DFT results

Formula  Symmetry  Theory  Remark  Result
Ca2RhPdP2  Pmc21  r²SCAN  -  formation energy relative to the convex hull 10 meV/atom; cohesive energy 4.55 eV/atom; total DOS at the Fermi energy 0.44 per eV per atom; γ_bare 6.24 mJ/(mol K²); density ρ 4.98 g/cm3
Yb5Au3  No. 140  r²SCAN  -  formation energy relative to the convex hull 0.0 meV/atom; cohesive energy 3.34 eV/atom; total DOS at the Fermi energy 0.88 per eV per atom; γ_bare 16.64 mJ/(mol K²); density ρ 11.67 g/cm3; DFT+SOC formation energy -0.826 eV/atom
LaPd2Sn  No. 62  r²SCAN  -  formation energy relative to the convex hull 0.0 meV/atom; cohesive energy 4.75 eV/atom; total DOS at the Fermi energy 0.31 per eV per atom; γ_bare 2.92 mJ/(mol K²); density ρ 8.79 g/cm3; DFT+SOC formation energy -0.897 eV/atom
LaCoIn5  No. 123  r²SCAN  -  formation energy relative to the convex hull 16 meV/atom; cohesive energy 3.28 eV/atom; total DOS at the Fermi energy 0.44 per eV per atom; γ_bare 7.21 mJ/(mol K²); density ρ 7.77 g/cm3
Ca2PtZn  No. 38  r²SCAN  -  formation energy relative to the convex hull 13 meV/atom; cohesive energy 3.53 eV/atom; total DOS at the Fermi energy 0.51 per eV per atom; γ_bare 4.84 mJ/(mol K²); density ρ 5.81 g/cm3; DFT+SOC formation energy -0.674 eV/atom
PrPtAl  No. 62  r²SCAN  4f levels left out  formation energy relative to the convex hull 0.0 meV/atom; total DOS at the Fermi energy 0.60 per eV per atom; γ_bare 4.23 mJ/(mol K²); density ρ 9.44 g/cm3; DFT+SOC formation energy -1.098 eV/atom
Sc2MgAg2  No. 127  r²SCAN  -  formation energy relative to the convex hull 8 meV/atom; cohesive energy 3.31 eV/atom; total DOS at the Fermi energy 1.02 per eV per atom; γ_bare 12.00 mJ/(mol K²); density ρ 5.24 g/cm3
Ba2BiGaO6  Fm-3m  r²SCAN  -  formation energy relative to the convex hull 5 meV/atom; cohesive energy 4.79 eV/atom; total DOS at the Fermi energy 0.04 per eV per atom; γ_bare 1.0 mJ/(mol K²); density ρ 7.75 g/cm3; DFT+SOC formation energy -2.117 eV/atom
Hf3ZnIn2  No. 123  r²SCAN  -  formation energy relative to the convex hull 30 meV/atom; cohesive energy 4.46 eV/atom; total DOS at the Fermi energy 0.54 per eV per atom; γ_bare 7.62 mJ/(mol K²); density ρ 11.42 g/cm3; DFT+SOC formation energy -0.234 eV/atom
LaCoAl11  C2/m  r²SCAN  -  formation energy relative to the convex hull 48 meV/atom; cohesive energy 3.93 eV/atom; total DOS at the Fermi energy 0.41 per eV per atom; γ_bare 12.5 mJ/(mol K²); density ρ 3.76 g/cm3
V2CTe2  P-3m1  r2SCAN+rVV10  -  formation energy relative to the convex hull 150 meV/atom; cohesive energy 4.95 eV/atom; total DOS at the Fermi energy 0.41 per eV per atom; γ_bare 4.75 mJ/(mol K²); density ρ 7.04 g/cm3; DFT+SOC formation energy -0.425 eV/atom
Na3U2HfN6  No. 12  r²SCAN  -  formation energy relative to the convex hull 0.0 meV/atom; cohesive energy 5.40 eV/atom; total DOS at the Fermi energy 0.12 per eV per atom; γ_bare 3.5 mJ/(mol K²); density ρ 7.92 g/cm3; DFT+SOC formation energy -1.336 eV/atom
Rh2FeGe  No. 139  r²SCAN  -  formation energy relative to the convex hull 9 meV/atom; cohesive energy 5.26 eV/atom; total DOS at the Fermi energy 0.26 per eV per atom; γ_bare 2.44 mJ/(mol K²); density ρ 10.3 g/cm3
La2Mg16Ga  No. 160  r²SCAN  -  formation energy relative to the convex hull 32 meV/atom; cohesive energy 2.11 eV/atom; total DOS at the Fermi energy 0.30 per eV per atom; γ_bare 13.5 mJ/(mol K²); density ρ 2.66 g/cm3
BaPtBiAs  No. 63  r2SCAN+rVV10  -  formation energy relative to the convex hull 39 meV/atom; cohesive energy 4.34 eV/atom; total DOS at the Fermi energy 0.38 per eV per atom; γ_bare 3.56 mJ/(mol K²); density ρ 9.65 g/cm3; DFT+SOC formation energy -0.814 eV/atom
TiMn2AlC2  No. 194  r²SCAN  -  formation energy relative to the convex hull 7 meV/atom; cohesive energy 5.45 eV/atom; total DOS at the Fermi energy 0.42 per eV per atom; γ_bare 5.88 mJ/(mol K²); density ρ 5.28 g/cm3
Zr5Mo  No. 123  r²SCAN  -  formation energy relative to the convex hull 96 meV/atom; cohesive energy 5.62 eV/atom; total DOS at the Fermi energy 1.50 per eV per atom; γ_bare 21.18 mJ/(mol K²); density ρ 7.01 g/cm3
YPd4GaAl2  No. 166  r²SCAN  -  formation energy relative to the convex hull 98 meV/atom; cohesive energy 4.64 eV/atom; total DOS at the Fermi energy 0.32 per eV per atom; γ_bare 6.08 mJ/(mol K²); density ρ 7.89 g/cm3
LaY2Sn  No. 63  r²SCAN  -  formation energy relative to the convex hull 49 meV/atom; cohesive energy 4.39 eV/atom; total DOS at the Fermi energy 0.80 per eV per atom; γ_bare 7.52 mJ/(mol K²); density ρ 5.52 g/cm3; DFT+SOC formation energy -0.532 eV/atom
CrMnRuGe  F-43m  r²SCAN  -  formation energy relative to the convex hull 0.0 meV/atom; cohesive energy 4.48 eV/atom; total DOS at the Fermi energy 0.47 per eV per atom; γ_bare 4.44 mJ/(mol K²); density ρ 8.63 g/cm3
Na5PbO5  C2/m  r²SCAN  -  formation energy relative to the convex hull 70 meV/atom; cohesive energy 3.37 eV/atom; total DOS at the Fermi energy 0.27 per eV per atom; γ_bare 6.9 mJ/(mol K²); density ρ 4.37 g/cm3; DFT+SOC formation energy -1.316 eV/atom
Ce2TiPdAs2O2  No. 115  r²SCAN  -  formation energy relative to the convex hull 0.0 meV/atom; cohesive energy 5.76 eV/atom; total DOS at the Fermi energy 0.26 per eV per atom; γ_bare 4.88 mJ/(mol K²); density ρ 6.98 g/cm3
AcRhBr  No. 166  r2SCAN+rVV10  -  formation energy relative to the convex hull 25 meV/atom; cohesive energy 5.11 eV/atom; total DOS at the Fermi energy 0.22 per eV per atom; γ_bare 1.53 mJ/(mol K²); density ρ 7.49 g/cm3; DFT+SOC formation energy -1.398 eV/atom
CoMn4O8  No. 12  r2SCAN+U  -  formation energy relative to the convex hull 89 meV/atom; total DOS at the Fermi energy 0.017 per eV per atom; γ_bare 0.5 mJ/(mol K²); density ρ 4.61 g/cm3